Simulation summary

## Ga2SiS (I-42d)
rev-vdW-DF2 results
magnetic moment per formula unit: 0.00 μB

## Ti3TcRh2 (P4/mmm)
r²SCAN results
net moment per formula unit: 0.00 μB

## trigonal Al2Mn3PdZr2 (P3m1)
HSEsol results
remark: another spin order may be lower
net magnetic moment: 10.50 μB/formula unit

## hexagonal silver chromium diselenide (P6_3/mmc)
r²SCAN results
magnetic moment: 0.00 μB per formula unit

## Zn3Ru8Te19 (Cmc21)
r2SCAN+rVV10 results
total magnetic moment: 0.00 μB per formula unit

## orthorhombic LiKO (Cmce)
HSE results
total magnetic moment per formula unit: 0.00 μB

## orthorhombic MnMg4Se2Te3 (Imm2)
GGA-PBEsol results
remark: not the ground state
magnetic moment: 5.0 μB/formula unit

## orthorhombic Zr6MoHfO16 (I222)
DFT-LDA results
remark: another spin order may be lower
magnetic moment per formula unit: 2.00 μB

## rock-salt thulium mononitride
r²SCAN results
remark: 4f moments left out
net moment: 0.00 μB/formula unit

## MnFe5GeGa (Amm2)
HSE results
remark: another spin order may be lower
net magnetic moment: 18.64 μB per formula unit

## monoclinic Nb4Sn3O16 (C2/m)
HSE results
magnetic moment per formula unit: 0.00 μB

## monoclinic HfCuO3 (P2_1)
r²SCAN results
magnetic moment: 0.00 μB per formula unit

## tetragonal AgLa5Se8 (I-4)
r2SCAN+rVV10 results
net magnetic moment: 0.00 μB per formula unit

## YRh2 (Fd-3m)
r²SCAN results
magnetic moment: 0.00 μB per formula unit

## KCuF4 (C2/m)
r²SCAN results
total magnetization per formula unit: 0.00 μB

## orthorhombic NiZr2Hf (Cmcm)
r²SCAN results
magnetic moment per formula unit: 0.00 μB

## tetragonal Ir2ScB2 (I4/mmm)
r²SCAN results
net magnetic moment: 0.00 μB/formula unit

## hexagonal Hf5Ge3Si (P6_3/mcm)
r²SCAN results
total magnetic moment: 0.00 μB/formula unit

## orthorhombic Mn2Ge (Fmmm)
r²SCAN results
net moment per formula unit: 0.00 μB

## Co5Rh4 (I4/mmm)
r²SCAN results
total magnetic moment per formula unit: 13.89 μB

## BaLaPd2 (P21/m)
r²SCAN results
magnetic moment: 0.00 μB/formula unit

## rhombohedral AlZnPSe (R3m)
r2SCAN+rVV10 results
total magnetic moment: 0.00 μB/formula unit

## monoclinic thorium triselenide (P2_1/m)
vdW-DF-cx results
total magnetic moment: 0.00 μB/formula unit

## monoclinic CoFe5MnGe (Cm)
HSE results
remark: another spin order may be lower
net moment: 18.91 μB/formula unit